Calculated properties

Q: What does r2SCAN+rVV10 give for KRhTe2 in P-3m1?
A: The electron density of states mass is 1.1 m_e, the effective density of conduction states at 300 K is 2.7e+19 per cm³, the distance to the next conduction band is 1.16 eV, the hole mass is 1.7 m_e, the hole density of states mass is 2.9 m_e and the effective density of valence states at 300 K is 1.2e+20 per cm³.

Task: estimate the r2SCAN+rVV10 result for C28H18N4O8Zn2 in P-1.
Answer: electron density of states mass 5.5 m_e, effective density of conduction states at 300 K 3.2e+20 per cm³, distance to the next conduction band 0.34 eV, hole mass 13 m_e, hole density of states mass 10 m_e and effective density of valence states at 300 K 8.2e+20 per cm³

Task: estimate the r2SCAN+rVV10 result for Rb2NaGeBr5 in Cmc21.
Answer: electron density of states mass 2.8 m_e, effective density of conduction states at 300 K 1.2e+20 per cm³, distance to the next conduction band 0.45 eV, hole mass 0.92 m_e, hole density of states mass 1.9 m_e and effective density of valence states at 300 K 6.7e+19 per cm³

Task: estimate the r2SCAN+rVV10 result for K3Cu3Ta2Se8 in C2/c.
Answer: electron density of states mass 4.1 m_e, effective density of conduction states at 300 K 2.1e+20 per cm³, distance to the next conduction band 0.00 eV, hole mass 2.4 m_e, hole density of states mass 4.5 m_e and effective density of valence states at 300 K 2.4e+20 per cm³

Q: What does r2SCAN meta-GGA give for HgScNpO6 in P312?
A: The electron density of states mass is 14 m_e, the effective density of conduction states at 300 K is 1.4e+21 per cm³, the distance to the next conduction band is 0.22 eV, the hole mass is 3.4 m_e, the hole density of states mass is 5.7 m_e and the effective density of valence states at 300 K is 3.5e+20 per cm³.

Q: What does r2SCAN meta-GGA give for Hf15SiO32 in P1?
A: The electron density of states mass is 3.4 m_e, the effective density of conduction states at 300 K is 1.6e+20 per cm³, the distance to the next conduction band is 0.08 eV, the hole mass is 4.6 m_e, the hole density of states mass is 6.7 m_e and the effective density of valence states at 300 K is 4.3e+20 per cm³.

Task: estimate the r2SCAN meta-GGA result for Cs2BaNb2O7 in C2/m.
Answer: electron density of states mass 1.6 m_e, effective density of conduction states at 300 K 4.9e+19 per cm³, distance to the next conduction band 0.07 eV, hole mass 3.4 m_e, hole density of states mass 6.6 m_e and effective density of valence states at 300 K 4.3e+20 per cm³

Task: estimate the r2SCAN+rVV10 result for Li2AgSbBr6 in R3.
Answer: electron density of states mass 3.3 m_e, effective density of conduction states at 300 K 1.5e+20 per cm³, distance to the next conduction band 0.42 eV, hole mass 1.5 m_e, hole density of states mass 3.6 m_e and effective density of valence states at 300 K 1.7e+20 per cm³

Q: What does r2SCAN meta-GGA give for Ti(SO4)2 in R3?
A: The electron density of states mass is 11 m_e, the effective density of conduction states at 300 K is 8.5e+20 per cm³, the distance to the next conduction band is 0.00 eV, the hole mass is 22 m_e, the hole density of states mass is 25 m_e and the effective density of valence states at 300 K is 3.1e+21 per cm³.

Q: What does r2SCAN+rVV10 give for K3NbO2S2 in Fmm2?
A: The electron density of states mass is 2.7 m_e, the effective density of conduction states at 300 K is 1.1e+20 per cm³, the distance to the next conduction band is 0.33 eV, the hole mass is 1.4 m_e, the hole density of states mass is 2.2 m_e and the effective density of valence states at 300 K is 8.3e+19 per cm³.

Q: What does r2SCAN meta-GGA give for CaAl2SiN4 in Pmn21?
A: The electron density of states mass is 0.43 m_e, the effective density of conduction states at 300 K is 7e+18 per cm³, the distance to the next conduction band is 0.95 eV, the hole mass is 5.2 m_e, the hole density of states mass is 7.4 m_e and the effective density of valence states at 300 K is 5.1e+20 per cm³.

Q: What does r2SCAN meta-GGA give for anti-bixbyite Mg3P2?
A: The electron density of states mass is 0.54 m_e, the effective density of conduction states at 300 K is 9.9e+18 per cm³, the distance to the next conduction band is 0.00 eV, the hole mass is 1.3 m_e, the hole density of states mass is 4.4 m_e and the effective density of valence states at 300 K is 2.3e+20 per cm³.